Computed values

- fluorite-type PtGa$_2$: the bands' velocities (r2SCAN, with PBEsol's spin-orbit correction) intraband plasma energy at the r2SCAN level 8.06 eV
- rock-salt LuSe (Fm-3m): r2SCAN+SOC DOS within ~0.4 eV of E$_F$ 0.431 states/eV per atom
- HgAl$_2$SiSb$_4$ (I$\bar{4}$2m): r2SCAN r2SCAN full-QHA average linear CTE at 300 K 6.3 ppm/°C, fraction of the positive contribution to thermal expansion canceled by modes with negative Grüneisen parameters at 300 K (r2SCAN) 12 %
- Ba$_2$SrZn$_3$F$_{12}$ (R$\bar{3}$m): r2SCAN E above hull 70 meV/atom, energy of cohesion 4.51 eV atom⁻¹, crystallographic density D$_x$ 4.99 g/cm3